{"compound": "InGaZnO₄", "space_group": "P2/m", "system": "Al-for-Zn substitution adjacent to a vacancy on the In sublattice (AlZn–VIn), an ordered alloy", "method": "PBE0", "remark": "Al_Zn–v_In can rearrange into a lower defect", "double acceptor level (2-/-) above Ev [eV]": 1.65}